First-principles data

Q: What does r2SCAN+rVV10 give for C18H26N4NiO4 (P-1)?
A: The site moments (Ni) is 1.63 μB.

Q: What does r2SCAN+U+rVV10 give for NiRe2O8·4H2O (P-1)?
A: The electron mass (at 2° from [1−1−1]) is 1.5 m_e, the electron mass (at 15° from [11−1]) is 9.1 m_e and the electron mass (at 15° from [1−11]) is 34 m_e.

Q: What does r²SCAN give for LiAgZrF6 (P-31c)?
A: The distance to the next valence band is 0.00 eV.

Task: estimate the r²SCAN result for Li2WO4(IV) (at 300 K).
Answer: cubic forces at classical thermal displacements percent of harmonic 16, four phonon percent of heat carrying phonons scattering 9 and tunnelling percent of conductivity 13

Task: estimate the r²SCAN result for Au2ZnAl6 (Immm).
Answer: absorption of a small sphere in water (400 to 700 nm) 9.4 μm²/μm³ and absorption of a small sphere in water (700 to 1350 nm) 11 μm²/μm³

Q: What does r²SCAN give for Ta2In2C (R-3m)?
A: The volume is 17.4 Å³/atom.

Q: What does r2SCAN with HSE06 band edges give for a Se self-interstitial (Se_i) in ZnBe3Se4 (P-43m) (in the growth that favours it most) (remark: further charges may be stable)?
A: The formation energy with Fermi level at valence band top (charge +2) is 2.16 eV, the formation energy with Fermi level at valence band top (charge +1) is 2.74 eV, the formation energy with Fermi level at valence band top (charge 0) is 3.21 eV and the formation energy with Fermi level at valence band top (charge -2) is 9.42 eV.

Q: What does r²SCAN give for CaFeZn2H8 (P-3)?
A: The mean electron effective mass is 0.86 m_e.

Task: estimate the r2SCAN+rVV10 result for Al(001) on TaB(101).
Answer: work of separation 3.24 J/m², work of adhesion (at most twice the metal's surface energy) 2.39 J/m², contact angle 0 degrees and spacing 1.56 Å

Q: What does r²SCAN give for VGe2 on Ge(111)?
A: The interface energy is 1.34 J/m².

Task: estimate the r2SCAN+rVV10 result for TlSnAsTe3 (P21/m).
Answer: resistivity times mean free path along worst axis 248 ×10⁻¹⁶ Ω m²

Task: estimate the r²SCAN result for Ag3AuZn2 (C2/m).
Answer: calculated band gap with spin-orbit coupling 0.00 eV